Simulation summary

When Sr substituting for Ba in BaYIn2 (space group P4/mmm) (1 in 8) is calculated with HISS, the electronic density of states near the Fermi level (within about 0.4 eV) is 0.508 states/eV per atom. When Sr2PdNiAs4 (space group Pm) is calculated with LAK, the electronic density of states near the Fermi level (within about 0.4 eV) is 0.368 states/eV per atom. When Os substituting for Ru in TiRuFeAl (space group F-43m) (1 in 8) is calculated with DFT (PBEsol), the electronic density of states near the Fermi level (within about 0.4 eV) is 0.939 states/eV per atom, the spin polarisation near the Fermi level is -42.18 %, the net magnetic moment of the simulation cell (spin only) is 6.255 Bohr magnetons and the highest spin moment of any atom is 0.907 Bohr magnetons. We ran DFT-LDA on MoCu12 (space group Im-3) and found that its electronic density of states near the Fermi level (within about 0.4 eV) is 0.550 states/eV per atom. We ran r2SCAN+SOC on Ti5Mo (space group Cmmm) and found that its electronic density of states near the Fermi level (within about 0.4 eV) is 1.272 states/eV per atom. When Sc substituting for Hf in HfNbZn2 (space group P4/mmm) (1 in 8) is calculated with DFT (r2SCAN), the electronic density of states near the Fermi level (within about 0.4 eV) is 0.592 states/eV per atom. We ran DFT (PBEsol) on the point defect Cu_Si in HfNi2Si2 (space group I4/mmm) (1 out of 10) and found that its electronic density of states near the Fermi level (within about 0.4 eV) is 0.609 states/eV per atom. When L12 FePd3 (space group Pm-3m) is calculated with AM05, the electronic density of states near the Fermi level (within about 0.4 eV) is 0.984 states/eV per atom, the spin polarisation near the Fermi level is -49.52 % and the highest spin moment of any atom is 3.317 Bohr magnetons. Experiment gives it an ordered moment of 2.86 μB (for Fe, ordered alloy, neutron diffraction). When Fe2Co2Cu5Au3 (space group Cm) (-1.5% biaxial strain in (001), no Poisson relaxation) is calculated with hybrid DFT (HSE06), the electronic density of states near the Fermi level (within about 0.4 eV) is 0.260 states/eV per atom, the spin polarisation near the Fermi level is -15.91 % and the highest spin moment of any atom is 3.215 Bohr magnetons. We ran HISS on the point defect Lu_Sc in ScTiCu4Al2 (space group Fddd) (1 out of 4) and found that its electronic density of states near the Fermi level (within about 0.4 eV) is 0.234 states/eV per atom. When the neutral point defect Se_i in Co5Se8 (space group I-4m2) (26-atom simulation cell) is calculated with r2SCAN+rVV10, the electronic density of states near the Fermi level (within about 0.4 eV) is 0.496 states/eV per atom. When the point defect N_C (next to 5 Nb and 1 Ti) in TiNb2WC2 (space group Pm) (1 out of 8) is calculated with r2SCAN+D3(BJ), the electronic density of states near the Fermi level (within about 0.4 eV) is 0.417 states/eV per atom. We ran r2SCAN+D3(BJ)+SOC on A15 V3Ir (space group Pm-3n) and found that its electronic density of states near the Fermi level (within about 0.4 eV) is 0.715 states/eV per atom. We ran DFT (PBEsol) on MnTiVSe4 (space group Cm) (spins up-up-down-down) and found that its electronic density of states near the Fermi level (within about 0.4 eV) is 0.707 states/eV per atom, its highest spin moment of any atom is 3.471 Bohr magnetons and its energy difference ΔE with respect to the FM-initialised solution is -10.41 meV per Mn atom. When CoPtCu3 (space group Cm) is calculated with DFT (r2SCAN), the electronic density of states near the Fermi level (within about 0.4 eV) is 0.472 states/eV per atom, the spin polarisation near the Fermi level is -34.98 %, the G_Hill is 70.11 GPa, the VRH-averaged elastic modulus E is 187.1 GPa, the highest spin moment of any atom is 2.007 Bohr magnetons and the Poisson's ratio (Hill) is 0.334. When Sc6CoRu3Ni2 (space group I4mm) is calculated with DFT (PBEsol), the electronic density of states near the Fermi level (within about 0.4 eV) is 0.464 states/eV per atom, the G_Hill is 64.68 GPa, the VRH-averaged elastic modulus E is 167.8 GPa, the largest normal-mode wavenumber at the simulation cell's Brillouin-zone center is 313.0 cm⁻¹, the E_mix (ref. Sc3Ru2Ni and Sc3Co2Ni, both P4/mmm) is -6.913 meV per atom and the Poisson's ratio (Hill) is 0.297. When the point defect Ga_Ge in Mn2Co3Ge (space group P-3m1) (1 out of 6) is calculated with hybrid DFT (HSE06), the electronic density of states near the Fermi level (within about 0.4 eV) is 0.310 states/eV per atom, the spin polarisation near the Fermi level is -24.47 %, the net magnetic moment of the simulation cell (spin only) is 66.29 Bohr magnetons and the highest spin moment of any atom is 3.587 Bohr magnetons. When a neutral Zn vacancy in Hf2CuZn6 (space group P-3m1) (27-atom cell) is calculated with DFT (r2SCAN), the electronic density of states near the Fermi level (within about 0.4 eV) is 0.604 states/eV per atom. When PtCu5 (space group P2/m) is calculated with TM, the electronic density of states near the Fermi level (within about 0.4 eV) is 0.327 states/eV per atom. We ran hybrid DFT (HSE06) on the point defect Ag_Si in Ta2Si (space group I4/mcm) (1 out of 8) and found that its electronic density of states near the Fermi level (within about 0.4 eV) is 0.451 states/eV per atom. When Ti2RhAu3 (space group P4mm) is calculated with rMS-RPBEl, the electronic density of states near the Fermi level (within about 0.4 eV) is 0.599 states/eV per atom. We ran r2SCAN+SOC on the point defect Cd_In in Y3Rh2AuIn3 (space group P-62m) (Cd doping level: 16.7%) and found that its electronic density of states near the Fermi level (within about 0.4 eV) is 0.575 states/eV per atom. We ran DFT (PBEsol) on MoSiC2 (space group R3m) and found that its electronic density of states near the Fermi level (within about 0.4 eV) is 0.401 states/eV per atom. When FeCo2Ni2 (space group I4mm) is calculated with rev-vdW-DF2, the electronic density of states near the Fermi level (within about 0.4 eV) is 1.157 states/eV per atom, the spin polarisation near the Fermi level is -48.25 % and the highest spin moment of any atom is 2.540 Bohr magnetons. We ran DFT (PBEsol) on Au13Cu2 (space group P-1) and found that its electronic density of states near the Fermi level (within about 0.4 eV) is 0.300 states/eV per atom. We ran DFT (PBEsol) on the point defect In_Al (next to 8 Al and 3 Mn) in rhombohedral Mn5Al8 (1 out of 16) (remark: doubtful) and found that its electronic density of states near the Fermi level (within about 0.4 eV) is 0.666 states/eV per atom, its net magnetic moment of the simulation cell (spin only) is 0.026 Bohr magnetons and its highest spin moment of any atom is 1.455 Bohr magnetons. We ran r2SCAN-L on As substituting for Sb in In2Al2P3Sb (space group R3m) (1 in 4) and found that its electronic density of states near the Fermi level (within about 0.4 eV) is 0.040 states/eV per atom. We ran r2SCAN+D3(BJ) on a neutral S vacancy (site 1 of 4) in VMo2TaS8 (space group P-6m2) (36-atom cell) and found that its electronic density of states near the Fermi level (within about 0.4 eV) is 0.245 states/eV per atom, its spin polarisation near the Fermi level is -22.77 %, its net magnetic moment of the simulation cell (spin only) is 5.22 Bohr magnetons and its highest spin moment of any atom is 1.099 Bohr magnetons. When In4Cu4BiSb3 (space group P-43m) is calculated with DFT (PBEsol) (remark: doubtful), the electronic density of states near the Fermi level (within about 0.4 eV) is 0.484 states/eV per atom. We ran SG4 on the point defect P_As (site 2 of 2) in La6GeAs3S2 (space group P-1) (1 out of 9) and found that its electronic density of states near the Fermi level (within about 0.4 eV) is 0.304 states/eV per atom. When Ni substituting for Cu (site 4 of 4) in CoCu (space group P3m1) (25% Ni) is calculated with AM05, the electronic density of states near the Fermi level (within about 0.4 eV) is 0.835 states/eV per atom, the spin polarisation near the Fermi level is -47.19 %, the net magnetic moment of the simulation cell (spin only) is 6.632 Bohr magnetons and the highest spin moment of any atom is 1.710 Bohr magnetons. When the point defect Ga_Si (next to 4 Hf and 4 Si) in HfSi2 (space group C2/c) (1 out of 20) is calculated with DFT (PBEsol), the electronic density of states near the Fermi level (within about 0.4 eV) is 0.223 states/eV per atom.